{"compound": "TiSnO4", "space_group": "Cm", "system": "at 300 K", "method": "r2SCAN", "lattice thermal conductivity (a) [W/(m K)]": 8.3, "lattice thermal conductivity (b) [W/(m K)]": 10, "lattice thermal conductivity (c) [W/(m K)]": 7.3}
{"compound": "MgAl₂GeN₄", "space_group": "I4̄2m", "system": "at a temperature of 300 K", "method": "r2SCAN", "lattice thermal conductivity [W/(m K)]": 92, "isotopically pure lattice thermal conductivity [W/(m K)]": 100, "lattice thermal conductivity in 100 nm grains [W/(m K)]": 34, "lattice thermal diffusivity [mm²/s]": 39, "isochoric heat capacity [MJ/(m³ K)]": 2.40, "heat capacity weighted anharmonic linewidth percent of frequency": 0.25}
{"compound": "Tm₂CuB₄O₁₀", "space_group": "P2₁/c", "system": "at a temperature of 300 K", "method": "r2SCAN", "lattice thermal conductivity [W/(m K)]": 7.5, "isotopically pure lattice thermal conductivity [W/(m K)]": 7.6, "lattice thermal conductivity in 100 nm grains [W/(m K)]": 4.4, "lattice thermal diffusivity [mm²/s]": 2.7, "isochoric heat capacity [MJ/(m³ K)]": 2.76, "heat capacity weighted anharmonic linewidth percent of frequency": 1.2}
{"compound": "Ir₂Al₉", "space_group": "P2₁/c", "system": "at a temperature of 300 K", "method": "r2SCAN", "remark": "metallic, and in good metals electrons carry most of the heat; the lattice part leaves out scattering by electrons, so may be too high", "lattice thermal conductivity [W/(m K)]": 2.2, "isotopically pure lattice thermal conductivity [W/(m K)]": 2.2, "lattice thermal conductivity in 100 nm grains [W/(m K)]": 1.7, "lattice thermal diffusivity [mm²/s]": 0.95, "isochoric heat capacity [MJ/(m³ K)]": 2.29, "heat capacity weighted anharmonic linewidth percent of frequency": 3.7}
{"compound": "CuNiF4", "space_group": "P21/c", "system": "at 600 K", "method": "r²SCAN+U", "lattice thermal conductivity (a) [W/(m K)]": 3.8, "lattice thermal conductivity (b) [W/(m K)]": 2.9, "lattice thermal conductivity (c) [W/(m K)]": 2.7}
{"compound": "MgCO₃", "space_group": "P321", "system": "at a temperature of 600 K", "method": "r2SCAN", "lattice thermal conductivity [W/(m K)]": 4.8, "isotopically pure lattice thermal conductivity [W/(m K)]": 4.8, "lattice thermal conductivity in 100 nm grains [W/(m K)]": 4.3, "lattice thermal diffusivity [mm²/s]": 1.3, "isochoric heat capacity [MJ/(m³ K)]": 3.59, "heat capacity weighted anharmonic linewidth percent of frequency": 3.1}
{"compound": "BaMnP₂O₇", "space_group": "P2₁/c", "system": "at a temperature of 300 K", "method": "r²SCAN+U", "lattice thermal conductivity [W/(m K)]": 1.4, "isotopically pure lattice thermal conductivity [W/(m K)]": 1.4, "lattice thermal conductivity in 100 nm grains [W/(m K)]": 1.2, "lattice thermal diffusivity [mm²/s]": 0.70, "isochoric heat capacity [MJ/(m³ K)]": 1.99, "heat capacity weighted anharmonic linewidth percent of frequency": 3.1}
{"compound": "Y₄C₇", "space_group": "P2₁/c", "system": "at a temperature of 300 K", "method": "r2SCAN", "lattice thermal conductivity [W/(m K)]": 5.0, "isotopically pure lattice thermal conductivity [W/(m K)]": 5.0, "lattice thermal conductivity in 100 nm grains [W/(m K)]": 3.3, "lattice thermal diffusivity [mm²/s]": 2.4, "isochoric heat capacity [MJ/(m³ K)]": 2.06, "heat capacity weighted anharmonic linewidth percent of frequency": 1.4}
{"compound": "Ba₃Al₂As₄", "space_group": "Pnma", "system": "at a temperature of 300 K", "method": "r²SCAN+rVV10", "lattice thermal conductivity [W/(m K)]": 1.2, "isotopically pure lattice thermal conductivity [W/(m K)]": 1.2, "lattice thermal conductivity in 100 nm grains [W/(m K)]": 0.85, "lattice thermal diffusivity [mm²/s]": 0.89, "isochoric heat capacity [MJ/(m³ K)]": 1.35, "heat capacity weighted anharmonic linewidth percent of frequency": 1.8}
{"compound": "Sr₂NF", "space_group": "Fd3̄m", "system": "at a temperature of 300 K", "method": "r2SCAN", "lattice thermal conductivity [W/(m K)]": 2.1, "isotopically pure lattice thermal conductivity [W/(m K)]": 2.1, "lattice thermal conductivity in 100 nm grains [W/(m K)]": 1.6, "lattice thermal diffusivity [mm²/s]": 1.1, "isochoric heat capacity [MJ/(m³ K)]": 2.01, "heat capacity weighted anharmonic linewidth percent of frequency": 6.3}
{"compound": "CdGaSbSe", "space_group": "R3m", "system": "at a temperature of 300 K", "method": "r²SCAN+rVV10", "lattice thermal conductivity (a) [W/(m K)]": 9.1, "lattice thermal conductivity (b) [W/(m K)]": 9.1, "lattice thermal conductivity (c) [W/(m K)]": 7.9}
{"compound": "La₂Si₂O₇", "space_group": "P1", "system": "at a temperature of 600 K", "method": "r2SCAN", "lattice thermal conductivity (a) [W/(m K)]": 1.5, "lattice thermal conductivity (b) [W/(m K)]": 1.3, "lattice thermal conductivity (c) [W/(m K)]": 1.1}
{"compound": "NaSr₂PuO₆", "space_group": "P2₁/c", "system": "at a temperature of 300 K", "method": "r2SCAN", "lattice thermal conductivity [W/(m K)]": 2.3, "isotopically pure lattice thermal conductivity [W/(m K)]": 2.3, "lattice thermal conductivity in 100 nm grains [W/(m K)]": 1.8, "lattice thermal diffusivity [mm²/s]": 0.97, "isochoric heat capacity [MJ/(m³ K)]": 2.34, "heat capacity weighted anharmonic linewidth percent of frequency": 3.4}
{"compound": "triclinic perovskite BiNiO₃", "system": "at a temperature of 300 K", "method": "r²SCAN+U", "lattice thermal conductivity [W/(m K)]": 3.2, "isotopically pure lattice thermal conductivity [W/(m K)]": 3.2, "lattice thermal conductivity in 100 nm grains [W/(m K)]": 2.2, "lattice thermal diffusivity [mm²/s]": 1.1, "isochoric heat capacity [MJ/(m³ K)]": 2.86, "heat capacity weighted anharmonic linewidth percent of frequency": 2.8}
{"compound": "In₂AlCrO₆", "space_group": "R3", "system": "at a temperature of 600 K", "method": "r²SCAN+U", "lattice thermal conductivity (a) [W/(m K)]": 5.8, "lattice thermal conductivity (b) [W/(m K)]": 5.8, "lattice thermal conductivity (c) [W/(m K)]": 5.5}
{"compound": "CaPt(BO₃)₂", "space_group": "R3̄", "system": "at a temperature of 300 K", "method": "r2SCAN", "lattice thermal conductivity (a) [W/(m K)]": 18, "lattice thermal conductivity (b) [W/(m K)]": 18, "lattice thermal conductivity (c) [W/(m K)]": 7.7}
{"compound": "LiNbO3-type LiOsO3", "space_group": "R3c", "system": "at 300 K", "method": "r2SCAN", "lattice thermal conductivity [W/(m K)]": 18, "isotopically pure lattice thermal conductivity [W/(m K)]": 18, "lattice thermal conductivity in 100 nm grains [W/(m K)]": 10, "lattice thermal diffusivity [mm²/s]": 5.8, "isochoric heat capacity [MJ/(m³ K)]": 3.14, "heat capacity weighted anharmonic linewidth percent of frequency": 1.4}
{"compound": "ordered SrSe₀.₇₅S₀.₂₅", "space_group": "R3̄m", "system": "at a temperature of 300 K", "method": "r²SCAN+rVV10", "lattice thermal conductivity [W/(m K)]": 8.8, "isotopically pure lattice thermal conductivity [W/(m K)]": 9.1, "lattice thermal conductivity in 100 nm grains [W/(m K)]": 5.9, "lattice thermal diffusivity [mm²/s]": 6.5, "isochoric heat capacity [MJ/(m³ K)]": 1.35, "heat capacity weighted anharmonic linewidth percent of frequency": 0.80}
{"compound": "MgTiNi₂Bi₂", "space_group": "I4̄2d", "system": "at a temperature of 300 K", "method": "r2SCAN", "lattice thermal conductivity [W/(m K)]": 6.8, "isotopically pure lattice thermal conductivity [W/(m K)]": 6.9, "lattice thermal conductivity in 100 nm grains [W/(m K)]": 4.1, "lattice thermal diffusivity [mm²/s]": 3.3, "isochoric heat capacity [MJ/(m³ K)]": 2.05, "heat capacity weighted anharmonic linewidth percent of frequency": 0.72}
{"compound": "Ni₉O₁₀", "space_group": "P1̄", "system": "at a temperature of 600 K", "method": "r²SCAN+U", "lattice thermal conductivity [W/(m K)]": 5.8, "isotopically pure lattice thermal conductivity [W/(m K)]": 5.8, "lattice thermal conductivity in 100 nm grains [W/(m K)]": 4.5, "lattice thermal diffusivity [mm²/s]": 1.4, "isochoric heat capacity [MJ/(m³ K)]": 4.13, "heat capacity weighted anharmonic linewidth percent of frequency": 3.5}
{"compound": "Ba₂BiFeS₅", "space_group": "Pnma", "system": "at a temperature of 600 K", "method": "r²SCAN+rVV10", "lattice thermal conductivity [W/(m K)]": 0.79, "isotopically pure lattice thermal conductivity [W/(m K)]": 0.79, "lattice thermal conductivity in 100 nm grains [W/(m K)]": 0.66, "lattice thermal diffusivity [mm²/s]": 0.51, "isochoric heat capacity [MJ/(m³ K)]": 1.54, "heat capacity weighted anharmonic linewidth percent of frequency": 5.7}
{"compound": "InAl2N3", "space_group": "Cmc21", "system": "at 600 K", "method": "r2SCAN", "lattice thermal conductivity (a) [W/(m K)]": 23, "lattice thermal conductivity (b) [W/(m K)]": 24, "lattice thermal conductivity (c) [W/(m K)]": 25}
{"compound": "MnPtPaO₆", "space_group": "C2/c", "system": "at a temperature of 300 K", "method": "r2SCAN", "lattice thermal conductivity [W/(m K)]": 5.3, "isotopically pure lattice thermal conductivity [W/(m K)]": 5.3, "lattice thermal conductivity in 100 nm grains [W/(m K)]": 3.8, "lattice thermal diffusivity [mm²/s]": 2.0, "isochoric heat capacity [MJ/(m³ K)]": 2.68, "heat capacity weighted anharmonic linewidth percent of frequency": 1.3}
{"compound": "IrP₂", "space_group": "P2₁/c", "system": "at a temperature of 600 K", "method": "r2SCAN", "lattice thermal conductivity [W/(m K)]": 24, "isotopically pure lattice thermal conductivity [W/(m K)]": 24, "lattice thermal conductivity in 100 nm grains [W/(m K)]": 11, "lattice thermal diffusivity [mm²/s]": 9.3, "isochoric heat capacity [MJ/(m³ K)]": 2.58, "heat capacity weighted anharmonic linewidth percent of frequency": 0.73}